According to r2SCAN+rVV10, wurtzite-kesterite Ag₂ZnSiS₄ has a formation enthalpy of -0.60 eV atom⁻¹.
According to HSE06 hybrid DFT, a random alloy of Mo₀.₇₅W₀.₂₅O₃ (space group No. 14) has a calculated Eg^SOC of 2.75 eV, a calculated band gap bowing parameter of 0.32 eV and a bowing parameter b (with SOC) of 0.37 eV.
At the r2SCAN+rVV10 level, BaSr2Ni (space group Cmcm) shows an exfoliation energy per unit area of 46.6 meV/Å², an exfoliation energy of 258 meV per atom, a monolayer DOS at EF of 0.58 per eV per atom, a Φ_monolayer of 2.65 eV and a net magnetic moment of the monolayer of 0.48 μB per formula unit.
According to HSE06 hybrid DFT, tetragonal NaLaFeO₄ (space group No. 107) has a largest sphere-integrated Fe moment magnitude of 3.43 Bohr magnetons.
At the r2SCAN meta-GGA level, cubic Sr₃Rh₄Si₄ (space group No. 217) shows an interband ε2 at 3 eV of 9.6 and an interband ε2 at 5 eV of 6.7.
At the r2SCAN meta-GGA level, a complex of a substitutional Se impurity and a substitutional Al impurity (SeSi–AlSi) in elemental silicon shows a trap level Et − Ev (0/+) of 0.59 eV.
According to r2SCAN+U shifted to the HSE06 gap, orthorhombic V₃O₂F₅ (space group No. 71) has a long-wavelength refractive index of 1.64, an optical dielectric constant of 2.68, a real refractive index (589 nm) of 1.68, an optical birefringence (λ → ∞) of 0.164, a Δn at 589 nm of 0.199 and an E_onset (direct absorption, α = 1/μm) of 3.03 eV.
According to r2SCAN meta-GGA, trigonal Ba₃LaSb₂O₉ (space group No. 164) has a formation enthalpy of -2.60 eV atom⁻¹.